DFT results

r2SCAN meta-GGA run on Mn6Zn7 (space group R-3m) (remark: not the ground state) finished: volume of the conventional unit cell (hexagonal axes) = 569.0 Å³, number of atoms in the cell = 39
PBE+D3 run on ordered Cd0.5Hg0.5Te (space group P-4m2, #115) finished: cell volume V = 138.8 Å³, number of atoms in the cell = 4
r2SCAN meta-GGA run on MoNiZr4 (space group F-43m, #216) finished: volume of the conventional unit cell = 1908 Å³, number of formula units Z = 16
DFT-LDA run on Se3Ti2 (space group R-3c, #167) finished: cell volume V (hexagonal axes) = 579.1 Å³, number of formula units Z = 6, volume per atom = 19.30 Å³
r2SCAN+rVV10 run on KLaS4 (space group P4/nbm) finished: volume of the conventional unit cell (12 atoms) = 297.1 Å³, volume per atom = 24.76 Å³
r2SCAN+rVV10 run on IO2PbSb (space group Cmcm, #63) finished: volume of the unit cell (Z = 4) = 432.5 Å³
SevenNet-l3i5 (machine-learned potential) run on MgO finished: volume of the unit cell (8 atoms) = 77.02 Å³
optB88-vdW run on Co4NiSi10 (space group C2/m, #12) finished: cell volume (30 atoms) = 395.3 Å³, volume per atom = 13.18 Å³
r2SCAN+U run on Cu3O4V (space group Pmn21, #31) finished: conventional cell volume (Z = 2) = 177.8 Å³
MACE-MPA-0 (machine-learned potential) run on As4GaIn2Y (space group Pmm2, #25) finished: volume of the unit cell (Z = 1) = 184.5 Å³
LAK run on PSbSr (space group P4/nmm, #129) finished: volume of the conventional unit cell = 180.3 Å³, number of atoms in the cell = 6, volume per atom = 30.06 Å³
GGA-PBE run on SZn (space group P63/mmc, #194) finished: volume of the conventional unit cell (4 atoms) = 67.29 Å³